* Ba2RhO4 (I41/acd): DFT-r2SCAN (remark: without LO-TO splitting) highest zone-center phonon frequency 609 cm-1
* Ba2Cu3O4Cl2 (I4/mmm): PBE0 calculated least direct gap 4.00 eV
* potassium hexafluororuthenate(V) (R-3): DFT-HSE06 calculated band gap 3.63 eV
* cubic copper ferrite: DFT-r2SCAN shear modulus 46 GPa, Young's modulus 126 GPa; vs measured: CuFe2O4 (phase not stated): Young's modulus 150 GPa (298 K, approximate)
* Mg2TaN3 (C2/m), tungsten-on-tantalum substitution: r²SCAN with HSE06 band edges (remark: further charges may be stable) transition level above valence band (+1/0) 1.80 eV
* NbGe2 on InAs(001): r²SCAN with HSE06 band edges (remark: this method failed a lab check: a barrier's change between two contacts on one III–V crystal; this method failed a lab check: a barrier's change between two nitrides or other such compounds on Si or Ge) electron barrier -0.60 eV, hole barrier 0.85 eV
* quartz (silica) (P3_221), arsenic-on-silicon substitution neighboring an arsenic-on-silicon substitution: DFT-HSE06 metastable transition level above valence band (+2/+1) 2.98 eV, metastable transition level below conduction band (+2/+1) 4.80 eV
* Ba2AgAsO6 (I4/m), keeping the Ba2AgSbO6 lattice: DFT-r2SCAN calculated band gap 0.52 eV
* ZrAuIn (P6_3/mmc): DFT-HSE06 (remark: doubtful: it includes the strain energy of another functional's geometry) formation energy -0.48 eV/atom
* CeTcIrSi2 (I-4m2): DFT-r2SCAN nearest neighbours (Ir–Si) 2.40 Å, nearest neighbours (Tc–Si) 2.40 Å, nearest neighbours (Ce–Tc) 3.23 Å
* La4Bi3Te (P2/c), -1% biaxial strain parallel to (100): HISS volume 35.5 Å³/atom
* CrB/ZnTe (110): r²SCAN with HSE06 band edges (remark: this method failed its lab check) electron barrier 0.51 eV, hole barrier 1.45 eV
* CsRbAu2Hg2 (P-3m1): DFT-r2SCAN width of hyperbolic range 0.03 eV, mean interband ε2 from 800 to 2500 nm 2.3
* CuBe2GaTe4 (I-4): DFT-HSE06 calculated least direct gap 1.87 eV
* KNb0.75Sb0.25O3/BaTiO3 on SrTiO3(001): a dielectric-dependent hybrid + SOC (remark: this method failed a lab check: barrier for electrons) electron barrier from the first layer into the second 0.549 eV
* In4AlP5 (I-4m2): DFT (LDA) (remark: doubtful: it includes the strain energy of another functional's geometry) formation energy -0.27 eV/atom